First-principles data

Within PBEsol, Nb₆InPb (space group Pm3̄, No. 200) is found to have a unit-cell volume (8 atoms) of 146.9 Å³.

CsCrCl₃ (space group Pm3̄m, No. 221) was studied in r2SCAN+rVV10, where its unit-cell volume (Z = 1) equals 125.2 Å³.

Sc₂Ge₂O₇ (space group P2₁/c, No. 14) was studied in PBEsol, where its conventional cell volume equals 270.0 Å³ and its number of atoms in the cell equals 22.

Cu₆Ge₄Si₆P₁₂S (space group I4̄3m, No. 217) was studied in r2SCAN+rVV10, where its unit-cell volume equals 1019 Å³ and its number of atoms in the cell equals 58.